Computed values

* intermetallic Sc$_{3}$MgAg$_{4}$(01$\bar{1}$8) surface (R$\bar{3}$m, #166): the study of adsorption in HSE06+D4 (starting from r2SCAN's structures) HSE06-D4 E$_{ad}$ of O -2.988 eV